DFT results

francium molybdenum fluoride Fr2MoF5 (P4/mmm, no. 123); r2SCAN+U; magnetic transition temperature from mean-field theory (MFT) 84 K; paramagnetic Curie temperature θp -85 K; magnon bandwidth 14 meV; spin-wave velocity along the fastest direction 9.1 km s⁻¹; minimum spin-wave velocity 0.12 km s⁻¹
Pt-Au-Al compound Pt2AuAl (P4/mmm, no. 123); HSE06; theoretical energy gap 0.00 eV
Sr-Ca-Zn compound Sr2Ca2Zn3 (R-3m, no. 166); r2SCAN; size of the Ca NMR quadrupolar coupling CQ 1.61 MHz; maximum calcium nuclear quadrupole resonance (NQR) frequency 0.345 MHz
strontium aluminum oxide SrAl2O4 (P2_1, no. 4), free holes; r2SCAN + spin-orbit coupling (remark: The holes are so heavy that they may hop rather than move in bands, which the calculation assumes); highest power factor normalised by the relaxation time at room temperature 4.7 ×10¹⁰ W/(m K² s); highest power factor normalised by the relaxation time at 600 K 6.0 ×10¹⁰ W/(m K² s); highest power factor normalised by the relaxation time at 900 K 6.9 ×10¹⁰ W/(m K² s)
2H-AgAlO2; HSE06; theoretical smallest valence-to-conduction band separation at the same k-point 4.09 eV
C10H12F4I2N2O2 (P21/c); r2SCAN+rVV10; number of electrons in occupied 2p states per N atom 2.5; nitrogen 2p band centre (filled states only, valence band top at zero) -7.08 eV; number of electrons in occupied 5p states per I atom 4.9; iodine 5p band centre (filled states only, valence band top at zero) -1.75 eV; number of electrons in occupied 2p states per F atom 5.1; fluorine 2p band centre (filled states only, valence band top at zero) -6.88 eV
Mg4Mn4Si3Ge (I4mm, no. 107), +0.5% [110] uniaxial strain; PBEsol (remark: not the ground state); DOS near EF (about ±0.4 eV) 0.548 states/eV per atom; spin polarization near the Fermi level -10.28 %; maximum local spin moment 1.803 μB; ΔE vs. the undeformed cell 0.126 meV per atom; uniaxial stress (tension positive) 0.524 GPa
barium zirconium oxide Ba4Zr3O10 (I4/mmm, no. 139), point defect V_Zr, 4e site (0, 0, 0.14); r2SCAN with HSE06 band edges (remark: further charges may be stable); zero-phonon energy for electron capture at a centre of charge -3 2.80 eV; E_rel (e⁻ capture at q = -3) 0.83 eV; ⟨ħω⟩ (e⁻ capture, initial q = -3) 38 meV; Huang–Rhys factor S (lower bound, electron capture, q = -3) 21.7; classical activation energy for non-radiative electron capture by a centre of charge -3 1.16 eV; photoluminescence peak energy for radiative recombination of a conduction-band electron with the defect in charge state -3 1.97 eV
Ga2Se2Te (I4_1md, no. 109), -2% [001] uniaxial strain; HSEsol; theoretical minimum vertical band gap 2.704 eV; ΔE vs. the undeformed cell 1.599 meV per atom; uniaxial stress (tension positive) -0.827 GPa
3R-NbSe2; r2SCAN+rVV10; elastic stiffness constant C11 149 GPa; elastic stiffness constant C12 53.0 GPa; elastic stiffness constant C13 10.2 GPa; elastic stiffness constant C33 46.6 GPa; elastic stiffness constant C44 12.3 GPa; elastic stiffness constant C14 2.5 GPa
lanthanum hafnium vanadium nitride La2HfVN5 (Cmc2_1, no. 36); r2SCAN; number of electrons in occupied 5d states per La atom 1.4; lanthanum 5d band centre (filled states only, valence band top at zero) -2.26 eV; number of electrons in occupied 4f states per La atom 0.2; lanthanum 4f band centre (filled states only, valence band top at zero) -1.38 eV; number of electrons in occupied 5d states per Hf atom 2.1; hafnium 5d band centre (filled states only, valence band top at zero) -2.45 eV
thallium cadmium aluminum fluoride TlCdAlF6 (Imma, no. 74); r2SCAN; theoretical SOC-corrected minimum direct gap 5.08 eV
SiO2 (Cmcm, no. 63); r2SCAN; hole eff. mass (c direction) 1.0 m₀; hole effective mass along [010] 1.9 m₀
GeSeS (Pmm2, no. 25); r2SCAN + spin-orbit coupling; valence-band spin-splitting energy 2 meV; valence-band spin-splitting constant 0.08 eV Å; conduction-electron spin splitting 1 meV; spin-splitting coefficient α for conduction electrons 0.09 eV Å
P21/m MoTe2(001) on Fd-3m ZnRh2O4(111); r2SCAN+rVV10; d_min (film–substrate) 2.58 Å; interface dipole potential step ΔV 0.393 eV
Ba2SrBiO6 (P21/c); r2SCAN; shear modulus 36.1 GPa; Young's modulus of elasticity 95.7 GPa; Poisson ratio 0.32; density 6.40 g/cm³; modulus of hydrostatic compression 90.3 GPa; universal anisotropy 0.49
elpasolite Cs2NaScF6 (Fm-3m), O on F's site; r2SCAN with HSE06 band edges; zero-phonon energy for electron capture at a centre of charge 0 4.85 eV; E_rel (e⁻ capture at q = 0) 1.59 eV; ⟨ħω⟩ (e⁻ capture, initial q = 0) 46 meV; Huang–Rhys factor S (lower bound, electron capture, q = 0) 34.6; photoluminescence peak energy for radiative recombination of a conduction-band electron with the defect in charge state 0 3.26 eV
Nb-Rh-Au compound NbRh2Au (P4/mmm, no. 123); r2SCAN; mean Bader charge on niobium atoms 1.53 e; mean Bader charge on rhodium atoms -0.43 e; mean Bader charge on gold atoms -0.67 e
francium manganese chloride FrMnCl3 (P6_3/mmc, no. 194); HSE06; theoretical smallest valence-to-conduction band separation at the same k-point 5.39 eV; bandgap calculated with spin–orbit coupling (SOC) 5.34 eV
K2SrP4O12 (I-4), at 600 K; r2SCAN; phonon frequency below which 50% of the heat is carried 44 cm⁻¹; phonon frequency below which 90% of the heat is carried 514 cm⁻¹
GeSi2As3 (C2/m, no. 12); r2SCAN+rVV10; theoretical energy gap 1.04 eV
barium zirconium oxide BaZrO3 (I4/mcm, no. 140), point defect Ba_Zr; r2SCAN with HSE06 band edges; number of unpaired spins in charge state +3 1; number of unpaired spins in charge state +2 0.00; number of unpaired spins in charge state 0 0.00; number of unpaired spins in charge state -2 0.00
2D heterostructure LaOBr/BiTeCl; HSE06 with r2SCAN's spin-orbit shift; theoretical band gap Eg of the top layer 5.54 eV
tin silicide SnSi (F-43m, no. 216); r2SCAN+rVV10; density 4.52 g/cm³; E_coh per atom 4.00 eV/atom